First-principles data

r2SCAN run on monoclinic Pt2Cu5Au2 (C2/m) finished: cell volume per atom = 14 A^3/atom
r2SCAN run on Sc12Ni6Ge (Im-3) finished: abs(CQ) for Ni = 33.1 MHz, highest nuclear quadrupole resonance frequency of nickel = 18.3 MHz, Vzz at the Ge nucleus = 0.00 ×10²¹ V/m²
r2SCAN run on Ru2CoAl3 (P4/nmm), (100) surface, 6.2 Å film finished: magnetic moment per atom = 0.2 Bohr magnetons per atom
r2SCAN run on rhombohedral neptunium monocarbide (R-3m) finished: plasma frequency = 3.42 eV, square root of the mean-square Fermi velocity = 3.29 ×10⁵ m/s, bulk resistivity × electron mean free path = 16.0 ×10⁻¹⁶ Ω m², lowest free-carrier plasma energy = 3.38 eV, Drude plasma energy (maximum over directions) = 3.50 eV, resistivity scaling figure of merit ρλ for the best axis = 15.6 ×10⁻¹⁶ Ω m²